| formula | space group | theory | remark | result |
|---|---|---|---|---|
| Na₃Pb₂USe₆ | C2/m | r2SCAN+rVV10 | - | cell volume 641.5 Å³; number of atoms in the cell 24; volume per atom 26.73 Å³ |
| Na₃Sr₃AsSb₂ | P6̄2m | DFT (PBEsol) | - | conventional cell volume (9 atoms) 267.4 Å³; volume per atom 29.72 Å³ |
| TaNi₆Cd | P4/mmm | DFT (PBEsol) | - | conventional cell volume 96.96 Å³; number of formula units Z 1; volume per atom 12.12 Å³ |
| C₁₅H₁₆N₂S | P1̄ | r2SCAN+rVV10 | - | volume of the conventional unit cell 641.9 Å³; number of formula units Z 2 |
| Cr₂S₃Se | P3m1 | r2SCAN+D3(BJ) | - | unit cell volume 101.2 Å³; number of formula units Z 1 |
| ZrNi2Si2 | Fmmm | DFT-LDA | - | conventional cell volume (20 atoms) 263.3 Å³ |
| Sc2HfCu2 | P-3m1 | HSE06 hybrid DFT | - | cell volume V (5 atoms) 98.34 Å³ |
| rhombohedral CsGeI₃ | - | PET-OMat-S (machine-learned potential) | - | unit cell volume (hexagonal axes, 15 atoms) 692.5 Å³; volume per atom 46.17 Å³ |
| Cu₂MgHfO₄ | P3̄m1 | MACE-MPA-0 (machine-learned potential) | - | unit cell volume (8 atoms) 105.5 Å³ |
| AcBO3 | Pnma | r2SCAN meta-GGA | - | unit cell volume (Z = 4) 270.6 Å³ |
| ZnHfO3 | R3c | DFT (PBEsol) | - | unit cell volume (hexagonal axes, Z = 6) 342.4 Å³; volume per atom 11.41 Å³ |
| Mg₇Hg₄Zn₄GeS₁₆ | I4̄ | r2SCANh | - | cell volume (Z = 2) 1460 Å³ |
| MnCo₂Sn₃ | Cmmm | DFT (PBEsol) | - | unit cell volume 204.3 Å³; number of atoms in the cell 12 |
| Mg₂SnGeO₆ | R3 | MACE-MPA-0 (machine-learned potential) | - | unit cell volume (hexagonal axes) 327.1 Å³; number of atoms in the cell 30; volume per atom 10.90 Å³ |
| Sn₂Se₅ | C2/m | DFT (PBEsol) | - | unit cell volume (Z = 2) 387.5 Å³ |
| Ta₄MoS₈ | P3̄m1 | PBE+D3(BJ) | - | volume of the conventional unit cell (13 atoms) 223.6 Å³ |
| CoSbAs | Cc | r2SCAN meta-GGA | - | unit cell volume 424.3 Å³; number of formula units Z 8 |
| Cu₇Ag | Fm3̄m | r2SCAN-L | - | volume of the unit cell 401.3 Å³; number of formula units Z 4; volume per atom 12.54 Å³ |
| FeRhIr | P4/mmm | r2SCAN meta-GGA | - | unit-cell volume 161.3 Å³; number of atoms in the cell 12 |
| Ag₂FeCuP₂O₈ | P4̄ | HSE06 hybrid DFT | doubtful: it relaxed to a cell whose proportions differ from the given one's by over 8% | unit-cell volume (Z = 1) 197.2 Å³ |
| Fe3Pt5CoNi | Pm | BEEF-vdW | - | unit-cell volume (Z = 1) 140.3 Å³ |
| ScHf₂Ti₆N₁₁ | C2/m | r2SCAN meta-GGA | - | unit-cell volume (40 atoms) 444.0 Å³; volume per atom 11.10 Å³ |
| Al₂Si₄Se₁₁ | P1̄ | HSE06+D3 | - | cell volume (Z = 1) 478.0 Å³ |
| In₃Ga₂Sb₂As₃ | Cm | DFT (PBEsol) | - | volume of the conventional unit cell 565.7 Å³; number of formula units Z 2 |